First-principles data

With GGA-PBEsol, we obtain for Ti2MnFe (P4/mmm, No. 123) a unit-cell volume of 50.20 Å³ and a number of formula units Z of 1.